Calculated properties

Crystal & Space group & Method & Result \\
\hline
Co2 Mg1 O4 & Fd$\bar{3}$m & r²SCAN+U shifted to the HSE06 gap & direct absorption onset at α = 10 μm⁻¹ 4.45 eV; direct absorption coefficient at 589 nm 0.00 per μm; ideal solar cell efficiency for a 0.5 μm thick absorber with direct absorption only 0.0 % \\
Au1 Na2 P1 & Cmcm & r²SCAN shifted to the HSE06 gap & direct absorption onset at α = 10 μm⁻¹ 1.37 eV; ideal solar cell efficiency for a 0.5 μm thick absorber with direct absorption only 21.2 % \\
Cr1 H6 K2 Na1 & Fm$\bar{3}$m & r²SCAN shifted to the HSE06 gap & direct absorption onset at α = 10 μm⁻¹ 6.04 eV; direct absorption coefficient at 589 nm 0.00 per μm; ideal solar cell efficiency for a 0.5 μm thick absorber with direct absorption only 0.0 % \\
O7 Sm2 Sn2 & Fd$\bar{3}$m & r²SCAN shifted to the HSE06 gap & direct absorption onset at α = 10 μm⁻¹ 5.73 eV; direct absorption coefficient at 589 nm 0.00 per μm; ideal solar cell efficiency for a 0.5 μm thick absorber with direct absorption only 0.0 % \\